Computed values

PrCu16Zn7AlGe7S32 in Cm, monoclinic; r²SCAN, harmonic; upper edge divided by lower edge of the lowest-frequency gap in the r2SCAN phonon spectrum (set to 1 without a gap) 1.11; E_ZPE (r2SCAN) 39.1 meV atom⁻¹; r2SCAN vibrational entropy at 298 K 1946 J/(mol K)
Ca3AgZn2 in P4/mmm; r²SCAN; energy above the ground-state hull 33 meV atom⁻¹; cohesive energy of the solid 2.25 eV/atom; density of states at the Fermi energy 0.67 per eV per atom; band-structure Sommerfeld coefficient γ_band 9.54 mJ/(mol K²); mass density 4.04 g/cm^3
amorphous N28Ti28Mg23Cu21; r²SCAN (remark: a learned potential made the glass; the alloy has partly unmixed; some cells are partly ordered); DOS at E_F 0.39 per eV per atom; γ_bare 1.09 ×10⁻⁴ k_B/K per atom
BaPdAu in P-6m2, hexagonal; r²SCAN; energy above the ground-state hull 47 meV atom⁻¹; cohesive energy of the solid 3.87 eV/atom; density of states at the Fermi energy 0.34 per eV per atom; band-structure Sommerfeld coefficient γ_band 2.40 mJ/(mol K²); mass density 8.94 g/cm^3; ΔE_f with SOC -0.680 eV/atom
InBiSe2 in R3m, rhombohedral; PET-OMAD-S (machine-learned potential); lowest ω_opt(Γ) (< 0 if imaginary) 49.67 cm-1; directionally averaged linear coefficient of thermal expansion (CTE) at 300 K 19.92 10⁻⁶/K; macroscopic Grüneisen parameter at 300 K 1.479; C_p at 300 K 100.80 J/(mol K); entropy at 298.15 K 202.08 J/(mol K)
CaCu2Zn10 in Fmmm, orthorhombic; r²SCAN; energy above the ground-state hull 44 meV atom⁻¹; cohesive energy of the solid 2.06 eV/atom; density of states at the Fermi energy 0.36 per eV per atom; band-structure Sommerfeld coefficient γ_band 11.0 mJ/(mol K²); mass density 7.06 g/cm^3
MgAl2B6 in R-3m, rhombohedral; GGA-PBEsol; directionally averaged linear coefficient of thermal expansion (CTE) at 300 K 8.441 10⁻⁶/K; macroscopic Grüneisen parameter at 300 K 1.507; C_p at 300 K 141.84 J/(mol K); entropy at 298.15 K 99.36 J/(mol K)
Sr3Y3ScTe8 in R-3m, rhombohedral; r²SCAN+rVV10; energy above the ground-state hull 42 meV atom⁻¹; cohesive energy of the solid 4.62 eV/atom; density of states at the Fermi energy 0.35 per eV per atom; band-structure Sommerfeld coefficient γ_band 12.4 mJ/(mol K²); mass density 5.24 g/cm^3; ΔE_f with SOC -1.736 eV/atom
Hf2TiCo2Pd2As4 in Pm, monoclinic; r²SCAN; energy above the ground-state hull 64 meV atom⁻¹; cohesive energy of the solid 4.96 eV/atom; density of states at the Fermi energy 0.51 per eV per atom; band-structure Sommerfeld coefficient γ_band 13.3 mJ/(mol K²); mass density 9.59 g/cm^3; ΔE_f with SOC -0.727 eV/atom
Sr4SnN4 in P-1, triclinic; r²SCAN, quasi-harmonic to first order, at constant pressure, with the electrons' part, if any; heat capacity at constant pressure at 300 K (r2SCAN) 197.1 J/(mol K)
Ta2RuAu in P4/nmm; PET-MAD, harmonic, at constant volume, on a structure that the potential relaxed and DFT didn't; constant-volume heat capacity C_V at 298 K (MLIP, harmonic approximation) 96.4 J/(mol K)
RuOF in P2_1/c, monoclinic; r²SCAN; energy above the ground-state hull 105 meV atom⁻¹; cohesive energy of the solid 4.69 eV/atom; density of states at the Fermi energy 0.26 per eV per atom; band-structure Sommerfeld coefficient γ_band 1.80 mJ/(mol K²); mass density 6.84 g/cm^3
EuCoGeN in P4/nmm, tetragonal; r²SCAN; energy above the ground-state hull 0.0 meV atom⁻¹; cohesive energy of the solid 4.58 eV/atom; density of states at the Fermi energy 0.77 per eV per atom; band-structure Sommerfeld coefficient γ_band 7.24 mJ/(mol K²); mass density 8.16 g/cm^3
BiAsTeSe2 in R3m; r²SCAN+rVV10; entropy of lattice vibrations at 50 K 39.5 J/(mol K); entropy of lattice vibrations at 100 K 98.0 J/(mol K); entropy of lattice vibrations at 200 K 175.0 J/(mol K); entropy of lattice vibrations at 298 K 223.0 J/(mol K); entropy of lattice vibrations at 600 K 309.0 J/(mol K); entropy of lattice vibrations at 1000 K 372.5 J/(mol K)
YCuSi in I41md; r²SCAN; energy above the ground-state hull 32 meV atom⁻¹; cohesive energy of the solid 4.93 eV/atom; density of states at the Fermi energy 0.58 per eV per atom; band-structure Sommerfeld coefficient γ_band 4.14 mJ/(mol K²); mass density 5.33 g/cm^3
SrAg3Au8 in R3m, rhombohedral; r²SCAN; energy above the ground-state hull 64 meV atom⁻¹; cohesive energy of the solid 3.36 eV/atom; density of states at the Fermi energy 0.23 per eV per atom; band-structure Sommerfeld coefficient γ_band 6.6 mJ/(mol K²); mass density 13.81 g/cm^3; ΔE_f with SOC -0.222 eV/atom
Sc2Ni3Ge4 in Cmce, orthorhombic; r²SCAN; energy above the ground-state hull 40 meV atom⁻¹; cohesive energy of the solid 4.77 eV/atom; density of states at the Fermi energy 0.52 per eV per atom; band-structure Sommerfeld coefficient γ_band 10.98 mJ/(mol K²); mass density 7.00 g/cm^3
LaIrSn in P-62m, hexagonal; r²SCAN; energy above the ground-state hull 0.0 meV atom⁻¹; cohesive energy of the solid 5.66 eV/atom; density of states at the Fermi energy 0.70 per eV per atom; band-structure Sommerfeld coefficient γ_band 4.98 mJ/(mol K²); mass density 10.8 g/cm^3; ΔE_f with SOC -0.870 eV/atom
CrB-type MnB, (010) in-plane biaxial strain of -1.6%; PBEsol+DMFT; coefficient of the T-linear term in the electronic heat capacity 15.176 mJ/(mol K²); vs measured: unstrained MnB (Pnma): Sommerfeld coefficient = 5.48 mJ/(mol K²)
CaRh2GaP in I4mm; r²SCAN; energy above the ground-state hull 0.0 meV atom⁻¹; cohesive energy of the solid 4.86 eV/atom; density of states at the Fermi energy 0.27 per eV per atom; band-structure Sommerfeld coefficient γ_band 3.20 mJ/(mol K²); mass density 6.81 g/cm^3
MgAg2Al2 in C2/m; r²SCAN; energy above the ground-state hull 54 meV atom⁻¹; cohesive energy of the solid 3.00 eV/atom; density of states at the Fermi energy 0.24 per eV per atom; band-structure Sommerfeld coefficient γ_band 2.85 mJ/(mol K²); mass density 5.61 g/cm^3
ScCu3Ga2 in P6_3/mmc, hexagonal; r²SCAN; energy above the ground-state hull 35 meV atom⁻¹; cohesive energy of the solid 3.88 eV/atom; density of states at the Fermi energy 0.30 per eV per atom; band-structure Sommerfeld coefficient γ_band 4.26 mJ/(mol K²); mass density 7.20 g/cm^3
CaTi4(AsO4)6 in R-3, rhombohedral; r²SCAN; heat capacity at constant volume (50 K) 98 J/(mol K); heat capacity at constant volume (100 K) 259 J/(mol K); heat capacity at constant volume (200 K) 494 J/(mol K); heat capacity at constant volume (298 K) 623 J/(mol K); heat capacity at constant volume (600 K) 784 J/(mol K); heat capacity at constant volume (1000 K) 836 J/(mol K)
Ta2CrCo in I4/mmm, tetragonal; PBEsol+DMFT; coefficient of the T-linear term in the electronic heat capacity 23.576 mJ/(mol K²)
PdCuZnAl in P4mm, tetragonal; r²SCAN; energy above the ground-state hull 46 meV atom⁻¹; cohesive energy of the solid 3.74 eV/atom; density of states at the Fermi energy 0.27 per eV per atom; band-structure Sommerfeld coefficient γ_band 2.52 mJ/(mol K²); mass density 8.13 g/cm^3
WNi7 in P-6m2, hexagonal, -3% [1-100] uniaxial strain; PBEsol+DMFT; coefficient of the T-linear term in the electronic heat capacity 21.136 mJ/(mol K²)
Cu2TiTe3 in P2_1/m, monoclinic; PBEsol+DMFT (remark: doubtful: the k-mesh, or the interpolation on it, may be too coarse); coefficient of the T-linear term in the electronic heat capacity 2.418 mJ/(mol K²)
Ta6Mo2Os in C2/m, monoclinic; r²SCAN; energy above the ground-state hull 0.0 meV atom⁻¹; cohesive energy of the solid 7.76 eV/atom; density of states at the Fermi energy 0.44 per eV per atom; band-structure Sommerfeld coefficient γ_band 9.45 mJ/(mol K²); mass density 16.05 g/cm^3; ΔE_f with SOC -0.315 eV/atom
La4Pd3Sb8 in P-4m2, tetragonal; r²SCAN+rVV10; energy above the ground-state hull 24 meV atom⁻¹; cohesive energy of the solid 4.50 eV/atom; density of states at the Fermi energy 0.63 per eV per atom; band-structure Sommerfeld coefficient γ_band 22.5 mJ/(mol K²); mass density 7.60 g/cm^3; ΔE_f with SOC -0.990 eV/atom
YVB4 in P6/mmm; r²SCAN; lowest ω_opt(Γ) (< 0 if imaginary) 215.0 cm-1; directionally averaged linear coefficient of thermal expansion (CTE) at 300 K 5.658 10⁻⁶/K; CTE perpendicular to c at 300 K 4.784 10⁻⁶/K; α_c at 300 K 7.407 10⁻⁶/K; macroscopic Grüneisen parameter at 300 K 1.335; C_p at 300 K 97.44 J/(mol K)
BiAlO3 in Pcca; r²SCAN; entropy of lattice vibrations at 50 K 10.5 J/(mol K); entropy of lattice vibrations at 100 K 31.0 J/(mol K); entropy of lattice vibrations at 200 K 70.5 J/(mol K); entropy of lattice vibrations at 298 K 104.0 J/(mol K); entropy of lattice vibrations at 600 K 177.5 J/(mol K); entropy of lattice vibrations at 1000 K 237.5 J/(mol K)
Ti2CoNiSi2 in R3m, +3% biaxial strain in the (0001) plane; PBEsol+DMFT; coefficient of the T-linear term in the electronic heat capacity 12.102 mJ/(mol K²)